Compound; Symmetry; Theory; Remark; Result
CaCrO(AsO4); C2/c; r²SCAN+U; -; "volume of the conventional unit cell 381.1 Å³; number of formula units Z 4"
Tb2Rh3Sn5; Cmc2_1; r²SCAN; -; volume of the conventional unit cell (Z = 4) 842.4 Å³
Cs2Sr2PAs; P4mm; rMS-RPBEl; -; "volume of the conventional unit cell (6 atoms) 256.1 Å³; volume per atom 42.69 Å³"
indium oxide; P-4m2; SevenNet-l3i5 (machine-learned potential); -; volume of the conventional unit cell (5 atoms) 73.61 Å³
PbMgSnS3; P3m1; PET-OMAD-S (machine-learned potential); -; "volume of the conventional unit cell 133.3 Å³; number of formula units Z 1; volume per atom 22.21 Å³"
silver carbonate; C2/m; PET-OMat-S (machine-learned potential); doubtful: it relaxed to a cell whose proportions differ from the given one's by over 8%; "volume of the conventional unit cell 339.2 Å³; number of atoms in the cell 24"
InHf2ZrS6; P-31m; r²SCAN+rVV10; -; "volume of the conventional unit cell 259.3 Å³; number of atoms in the cell 10"
gamma-germanium nitride; -; SevenNet-l3i5 (machine-learned potential); -; "volume of the conventional unit cell 575.1 Å³; number of formula units Z 8"
C13H17Br2N5O2Pt; P-1; rVV10; -; volume of the conventional unit cell (Z = 2) 881.7 Å³
MgScIrNi; F-43m; GGA-PBEsol; -; "volume of the conventional unit cell (Z = 4) 240.2 Å³; volume per atom 15.01 Å³"
Fe5Pt3; P4/mmm; r²SCAN; -; "volume of the conventional unit cell 108.2 Å³; number of formula units Z 1"
K2Pb2Si2O7; P-3; GGA-PBE; -; volume of the conventional unit cell (13 atoms) 223.7 Å³